First-principles data

When tetragonal ThIr2P2 (P4/nmm) is calculated with r²SCAN (remark: the magnetic order is undecided), the maximum on-site magnetic moment is 0.19 μB, the spontaneous magnetization is 0.00 T, the abs((N_↑ − N_↓)/(N_↑ + N_↓)) at EF is 0.0 % and the energy gain of the FM state over the most stable alternative spin configuration is -1 meV per magnetic atom.
When monoclinic LaFeRhO6 (P2_1/m) is calculated with r2SCAN+U, the maximum on-site magnetic moment is 3.65 μB, the spontaneous magnetization is 0.00 T and the energy gain of the FM state over the most stable alternative spin configuration is -6 meV per magnetic atom.